InO(OH) [Pmn2$_1$, orthorhombic]; DFT (r2SCAN); aa component of the lattice thermal conductivity tensor at 300 K (BTE with r2SCAN force constants) 22.47 W/m-K; b-axis lattice thermal conductivity at 300 K from the Boltzmann transport equation with r2SCAN 13.10 W/m-K; lattice thermal conductivity along the c axis at 300 K (BTE, r2SCAN) 16.17 W/m-K; phonon MFP at 50% of cumulative κ$_L$ at 300 K from the Boltzmann transport equation with r2SCAN 57.0 nm; average lattice thermal conductivity κ$_L$ at 300 K without isotope scattering (Boltzmann transport equation, r2SCAN) 17.28 W/m-K; r2SCAN BTE 4ph share of heat-carrying phonon scattering at T = 300 K 4.4 %
LuAlO3 [Pnma]; DFT (r2SCAN); aa component of the lattice thermal conductivity tensor at 300 K (BTE with r2SCAN force constants) 10.37 W/m-K; b-axis lattice thermal conductivity at 300 K from the Boltzmann transport equation with r2SCAN 11.55 W/m-K; lattice thermal conductivity along the c axis at 300 K (BTE, r2SCAN) 11.40 W/m-K; phonon MFP at 50% of cumulative κ$_L$ at 300 K from the Boltzmann transport equation with r2SCAN 93.0 nm; average lattice thermal conductivity κ$_L$ at 300 K without isotope scattering (Boltzmann transport equation, r2SCAN) 11.14 W/m-K; r2SCAN BTE 4ph share of heat-carrying phonon scattering at T = 300 K 5.8 % [experiment: thermal conductivity 11 W/(m K) (perovskite, single crystal, 298 K, undoped, approximate average of literature data), thermal conductivity 11 W/(m K) (perovskite, 298 K, undoped, average of literature values)]
CeHf$_7$O$_{16}$ [P1, triclinic]; DFT (r2SCAN); aa component of the lattice thermal conductivity tensor at 300 K (BTE with r2SCAN force constants) 6.14 W/m-K; b-axis lattice thermal conductivity at 300 K from the Boltzmann transport equation with r2SCAN 6.20 W/m-K; lattice thermal conductivity along the c axis at 300 K (BTE, r2SCAN) 5.89 W/m-K; phonon MFP at 50% of cumulative κ$_L$ at 300 K from the Boltzmann transport equation with r2SCAN 54.4 nm; average lattice thermal conductivity κ$_L$ at 300 K without isotope scattering (Boltzmann transport equation, r2SCAN) 5.91 W/m-K; r2SCAN BTE 4ph share of heat-carrying phonon scattering at T = 300 K 3.7 %
Na4NpO5 [I4/m]; r2SCAN+rVV10 (remark: without scattering by spins); aa component of the lattice thermal conductivity tensor at 300 K (BTE with r2SCAN force constants) 5.58 W/m-K; b-axis lattice thermal conductivity at 300 K from the Boltzmann transport equation with r2SCAN 5.58 W/m-K; lattice thermal conductivity along the c axis at 300 K (BTE, r2SCAN) 8.81 W/m-K; average lattice thermal conductivity κ$_L$ at 300 K without isotope scattering (Boltzmann transport equation, r2SCAN) 6.66 W/m-K; largest principal value of the r2SCAN BTE lattice thermal conductivity tensor at 300 K 8.81 W/m-K
Al$_2$SiTe [I$\bar{4}$2d, tetragonal]; r2SCAN+rVV10; aa component of the lattice thermal conductivity tensor at 300 K (BTE with r2SCAN force constants) 16.62 W/m-K; b-axis lattice thermal conductivity at 300 K from the Boltzmann transport equation with r2SCAN 16.62 W/m-K; lattice thermal conductivity along the c axis at 300 K (BTE, r2SCAN) 14.95 W/m-K; phonon MFP at 50% of cumulative κ$_L$ at 300 K from the Boltzmann transport equation with r2SCAN 196.1 nm; average lattice thermal conductivity κ$_L$ at 300 K without isotope scattering (Boltzmann transport equation, r2SCAN) 16.87 W/m-K; r2SCAN BTE 4ph share of heat-carrying phonon scattering at T = 300 K 8.3 %
Ga$_2$GeSe [I$\bar{4}$2d, tetragonal]; r2SCAN+rVV10; aa component of the lattice thermal conductivity tensor at 300 K (BTE with r2SCAN force constants) 10.82 W/m-K; b-axis lattice thermal conductivity at 300 K from the Boltzmann transport equation with r2SCAN 10.82 W/m-K; lattice thermal conductivity along the c axis at 300 K (BTE, r2SCAN) 10.31 W/m-K; phonon MFP at 50% of cumulative κ$_L$ at 300 K from the Boltzmann transport equation with r2SCAN 91.8 nm; average lattice thermal conductivity κ$_L$ at 300 K without isotope scattering (Boltzmann transport equation, r2SCAN) 10.93 W/m-K; r2SCAN BTE 4ph share of heat-carrying phonon scattering at T = 300 K 11.0 %
CuIn$_3$P$_2$Te$_2$ [P$\bar{4}$m2, tetragonal]; r2SCAN+rVV10; aa component of the lattice thermal conductivity tensor at 300 K (BTE with r2SCAN force constants) 12.46 W/m-K; b-axis lattice thermal conductivity at 300 K from the Boltzmann transport equation with r2SCAN 12.46 W/m-K; lattice thermal conductivity along the c axis at 300 K (BTE, r2SCAN) 7.88 W/m-K; phonon MFP at 50% of cumulative κ$_L$ at 300 K from the Boltzmann transport equation with r2SCAN 102.4 nm; average lattice thermal conductivity κ$_L$ at 300 K without isotope scattering (Boltzmann transport equation, r2SCAN) 11.08 W/m-K; r2SCAN BTE 4ph share of heat-carrying phonon scattering at T = 300 K 19.0 %
AsS$_2$ [P2$_1$, monoclinic]; r2SCAN+rVV10; aa component of the lattice thermal conductivity tensor at 300 K (BTE with r2SCAN force constants) 1.68 W/m-K; b-axis lattice thermal conductivity at 300 K from the Boltzmann transport equation with r2SCAN 1.21 W/m-K; lattice thermal conductivity along the c axis at 300 K (BTE, r2SCAN) 1.93 W/m-K; phonon MFP at 50% of cumulative κ$_L$ at 300 K from the Boltzmann transport equation with r2SCAN 25.2 nm; average lattice thermal conductivity κ$_L$ at 300 K without isotope scattering (Boltzmann transport equation, r2SCAN) 1.69 W/m-K; r2SCAN BTE 4ph share of heat-carrying phonon scattering at T = 300 K 6.2 %
Gd$_2$SnI$_2$ [P$\bar{3}$m1, trigonal]; r2SCAN+rVV10 (remark: without scattering by spins); aa component of the lattice thermal conductivity tensor at 300 K (BTE with r2SCAN force constants) 5.01 W/m-K; b-axis lattice thermal conductivity at 300 K from the Boltzmann transport equation with r2SCAN 5.01 W/m-K; lattice thermal conductivity along the c axis at 300 K (BTE, r2SCAN) 0.70 W/m-K; average lattice thermal conductivity κ$_L$ at 300 K without isotope scattering (Boltzmann transport equation, r2SCAN) 3.61 W/m-K; κ$_{lat}$ along the highest-conductivity axis (T = 300 K, r2SCAN+rVV10) 5.0 W/m-K
Mg$_{30}$CdZnO$_{32}$ [P4/mmm, tetragonal]; DFT (r2SCAN); aa component of the lattice thermal conductivity tensor at 300 K (BTE with r2SCAN force constants) 21.61 W/m-K; b-axis lattice thermal conductivity at 300 K from the Boltzmann transport equation with r2SCAN 21.61 W/m-K; lattice thermal conductivity along the c axis at 300 K (BTE, r2SCAN) 20.42 W/m-K; phonon MFP at 50% of cumulative κ$_L$ at 300 K from the Boltzmann transport equation with r2SCAN 323.9 nm; average lattice thermal conductivity κ$_L$ at 300 K without isotope scattering (Boltzmann transport equation, r2SCAN) 22.12 W/m-K; r2SCAN BTE 4ph share of heat-carrying phonon scattering at T = 300 K 3.6 %